DFT results

[r2SCAN+U, with HSE06's ε∞] rhombohedral NiGe(BO3)2 [R-3, rhombohedral]: highest vibration at Γ, with the longitudinal shift = 1425 cm⁻¹
[r2SCAN+U, with HSE06's ε∞] monoclinic In2V2O7 [C2/m, monoclinic]: highest vibration at Γ, with the longitudinal shift = 840 cm⁻¹, largest principal refractive index = 3.30
[r2SCAN+U, with HSE06's ε∞] Ba2VO4 [P21/c]: highest vibration at Γ, with the longitudinal shift = 802 cm⁻¹, largest principal refractive index = 1.94
[r2SCAN+U, with HSE06's ε∞] triclinic Ca2Mo3O8 [P-1, triclinic]: highest vibration at Γ, with the longitudinal shift = 739 cm⁻¹, static birefringence = 1.01